## TiIrRhPt (Pmmm, No. 47)
HSE06 results
volume of the unit cell: 56.63 Å³
number of formula units Z: 1
volume per atom: 14.16 Å³